Calculated properties

Formula & Space group & System & Method & Remark & Result \\
\hline
Ca2Au3Zn6 & P31m & neutral Zn-on-Au antisite, 33-atom cell, from the pure elements & GGA-PBEsol & - & defect formation enthalpy ΔH_f 0.82 eV \\
GaNiIrCd & #216 & - & GGA-PBEsol & - & formation energy -0.10 eV per atom \\
Y3CuAl3Sn2 & P-62m & - & r²SCAN & metallic, and in good metals electrons carry most of the heat & electronic thermal conductivity from the Wiedemann–Franz law at room temperature 24 W/m-K; B/G ratio 1.66; longitudinal sound velocity v_L 5.07 km s⁻¹; transverse acoustic velocity 2.93 km s⁻¹; average elastic wave velocity v_m 3.25 km s⁻¹; Debye temperature T_D 346 K; κ_min 0.78 W/m-K \\
ZrTi12Sn3O32 & C2 & (10-1) surface & r²SCAN & - & specific surface energy 1.61 J/m² \\
MnRbP2O7 & #14 & - & r²SCAN+U shifted to the HSE06 gap & - & n(589 nm, E ⊥ ab) 1.62; refractive index n_a at 589 nm 1.74; refractive index along the b axis at 589 nm 1.79 \\
Cu2AgO4 & #10 & - & PBEsol+DMFT & - & maximum PM-phase persistent d-shell moment 0.186 Bohr magnetons; largest instantaneous d-shell magnetic moment 0.836 Bohr magnetons; ratio of the quasiparticle effective mass to the band mass 1.431 \\
AuPt2Rh & #166 & - & r²SCAN & - & 4d-projected electron count per Rh site in the occupied bands 8.1; occupied Rh 4d band centre relative to E_F -2.71 eV; 5d-projected electron count per Pt site in the occupied bands 9.0; occupied Pt 5d band centre relative to E_F -3.28 eV; 5d-projected electron count per Au site in the occupied bands 9.7; occupied Au 5d band centre relative to E_F -4.34 eV \\
CsTl2NbSe4 & I222 & - & r²SCAN+rVV10 & - & volume 34.9 Å³/atom \\
W2Rh3Ir3 & P-6m2 & - & r²SCAN & - & bare plasma frequency ω_pl 4.44 eV; root-mean-square Fermi velocity 4.02 ×10⁵ m/s; ρ_0 × λ 10.9 ×10⁻¹⁶ Ω m²; min. plasma freq. 4.18 eV; maximum plasma frequency 4.92 eV; ρ_0λ along the best axis 8.79 ×10⁻¹⁶ Ω m² \\
A15 V3Ir & Pm-3n & - & optB88-vdW & - & formation energy -0.51 eV per atom \\
non-crystalline La18.18Si18.18O63.64 & - & Li_{i}, ⟨…⟩ over sites & r²SCAN & the same calculation in HSE06 failed its lab check; a learned potential made the glass & (+1/0) level relative to the valence band maximum 4.12 eV \\
Cs2In3Cl5 & C2/m & - & r²SCAN+rVV10 shifted to the HSE06 gap & - & refractive index in the long-wavelength limit 2.06; clamped-ion dielectric permittivity ε(∞) 4.26; real part of the complex refractive index at 589 nm 2.30; birefringence Δn at long wavelengths 0.113; Δn at 589 nm 0.313; photon energy hν at the 1 per micron onset of direct absorption 2.31 eV \\